WCrBa2O6 (I4/mmm, No. 139) was studied in r2SCAN meta-GGA, where its total spin moment equals 0.00 μB/formula unit.